{"compound": "tetragonal SrHfO₃ (strontium hafnium oxide)", "space_group": "P4mm", "method": "r2SCAN meta-GGA", "electron band mass [m₀]": 0.59}
{"compound": "trigonal CdZn₅S₅Se", "space_group": "P3m1", "method": "r2SCAN meta-GGA", "compression modulus [GPa]": 72}
{"compound": "tetragonal intermetallic NbPd₆Au₂", "space_group": "P4₂/mnm", "method": "r2SCAN meta-GGA", "CIELAB lightness L*": 84, "CIELAB a*": -1, "b* (CIELAB color)": -1, "C* value in CIELAB color space": 1}
{"compound": "tetragonal CuIn₂PS₂", "space_group": "I4̄m2", "method": "HSE06 hybrid DFT", "calculated smallest direct band-gap energy Eg,dir [eV]": 1.01}